Simulation summary

ReIr₅ (Cmmm) / OFR2 / cell volume V (Z = 2) 170.3 Å³
KMnSn (P4/nmm) / DFT-PBE / cell volume V (6 atoms) 183.7 Å³
W2VC2Si (Amm2) / MACE-MPA-0 (machine-learned potential) / cell volume V (12 atoms) 142.7 Å³
Mg₂In₂Sn (C2/c) / DFT (r2SCAN) / cell volume V 508.0 Å³ / number of atoms in the cell 20 / volume per atom 25.40 Å³
SrTi₂F₁₁ (P1̄) / DFT (r2SCAN) / cell volume V 406.0 Å³ / number of atoms in the cell 28 / volume per atom 14.50 Å³
BaSr2TeS2 (Cc) / DFT-PBEsol / cell volume V (24 atoms) 757.0 Å³
HfTi₂N₂ (Cmmm) / DFT (r2SCAN) / cell volume V 122.7 Å³ / number of atoms in the cell 10
Mg2Cu2GeSi (P4mm) / DFT (r2SCAN) / cell volume V 95.82 Å³ / number of formula units Z 1
ZnBeSi₂N₄ (Pc) / hybrid DFT (HSE06) / cell volume V (16 atoms) 148.5 Å³ / volume per atom 9.280 Å³
Ta5Be12Bi28 (P3m1) / DFT (r2SCAN) / cell volume V 1200 Å³ / number of formula units Z 1
CdZn3S2Se2 (P3m1) / WC / cell volume V 176.2 Å³ / number of formula units Z 1
Mn₂SiO₄ (Pnma) / vdW-DF2 / cell volume V (Z = 4) 343.8 Å³
CaGdMg₂ (Fm3̄m) / DFT-PBE / cell volume V (16 atoms) 474.4 Å³
CdI2-type NiO₂ / r2SCAN+D3(BJ) / cell volume V 29.27 Å³ / number of formula units Z 1 / volume per atom 9.755 Å³
COTe (R3m) / vdW-DF2 / cell volume V (hexagonal axes) 264.9 Å³ / number of formula units Z 3
MgSiTe₃ (R3̄) / r2SCAN+rVV10 / cell volume V (hexagonal axes, 30 atoms) 864.0 Å³
TlWF6 (R-3) / r2SCAN+rVV10 / cell volume V (hexagonal axes) 366.0 Å³ / number of atoms in the cell 24 / volume per atom 15.25 Å³
HgSc₄Sb₄S (R3m) / mBEEF / cell volume V (hexagonal axes, 30 atoms) 1045 Å³
Sr2CaIr (Pnma) / DFT (r2SCAN) / cell volume V 537.8 Å³ / number of atoms in the cell 16
cubic K2SnCl6 (Fm-3m) / DFT-PBEsol / cell volume V 983.8 Å³ / number of formula units Z 4
K₂LiGaP₂ (Ibam) / PET-OMAD-S (machine-learned potential) / cell volume V (24 atoms) 544.2 Å³
ZrSnO₃ (R3̄) / DFT (r2SCAN) / cell volume V (hexagonal axes, Z = 6) 546.9 Å³
Y₂Os₂CGe₂ (C2/m) / BEEF-vdW / cell volume V 249.0 Å³ / number of formula units Z 2
LaTc2Si2 (Imma) / DFT (r2SCAN) / cell volume V 366.6 Å³ / number of formula units Z 4